Compound & Space group & Functional & Calculated band gap [eV] \\
\hline
Au1 La1 & No. 166 & r2SCAN meta-GGA & 0.0 \\
gamma-Sr$_{3}$WO$_{6}$ & - & HSE06 hybrid DFT & 4.6 \\